Simulation summary

Q: What does PBEsol+DMFT at 600 K with a fixed double counting give for cubic Nb3Cr3C (Fd-3m, no. 227)?
A: The magnetic-ion PDOS normalized to the total DOS at the poorer DMFT gap edge (0 when the gap is absent or determined by a wide band) is 0.00 % and the site-averaged persistent magnetic moment μ_Cr in DMFT is 0.20 Bohr magnetons.

Task: estimate the r2SCAN+DMFT at 600 K with a fixed double counting result for tetragonal ZrCoRh2 (I4/mmm, no. 139) (double counting: fixed, bands: r2scan, kelvin: 600).
Answer: magnetic-ion PDOS normalized to the total DOS at the poorer DMFT gap edge (0 when the gap is absent or determined by a wide band) 0.00 %

Q: What does r2SCAN+DMFT at 600 K with a fixed double counting give for tetragonal Hf4MnSb2 (I4/mcm, no. 140)?
A: The magnetic-ion PDOS normalized to the total DOS at the poorer DMFT gap edge (0 when the gap is absent or determined by a wide band) is 0.00 %.

Task: estimate the r2SCAN+DMFT at 600 K with a fixed double counting result for orthorhombic WCoBe (Imma, no. 74) (double counting: fixed, bands: r2scan, kelvin: 600).
Answer: magnetic-ion PDOS normalized to the total DOS at the poorer DMFT gap edge (0 when the gap is absent or determined by a wide band) 0.00 %

Task: estimate the r2SCAN+DMFT at 600 K with a fixed double counting result for hexagonal ZrCrAs (P-62m, no. 189).
Answer: magnetic-ion PDOS normalized to the total DOS at the poorer DMFT gap edge (0 when the gap is absent or determined by a wide band) 0.00 %

Q: What does r2SCAN+DMFT at 600 K with a fixed double counting give for Mn2Fe5GaN8 (I-4m2) (double counting: fixed, bands: r2scan, kelvin: 600)?
A: The magnetic-ion PDOS normalized to the total DOS at the poorer DMFT gap edge (0 when the gap is absent or determined by a wide band) is 0.00 %.

Q: What does PBEsol+DMFT at 600 K with a fixed double counting give for tetragonal CoNi6Al (P4/mmm, no. 123) (double counting: fixed, bands: pbesol, kelvin: 600)?
A: The magnetic-ion PDOS normalized to the total DOS at the poorer DMFT gap edge (0 when the gap is absent or determined by a wide band) is 0.00 %.

Q: What does r2SCAN+DMFT at 600 K with a fixed double counting give for trigonal Hf3V6MnAl2 (P3m1, no. 156) (double counting: fixed, bands: r2scan, kelvin: 600)?
A: The magnetic-ion PDOS normalized to the total DOS at the poorer DMFT gap edge (0 when the gap is absent or determined by a wide band) is 0.00 %.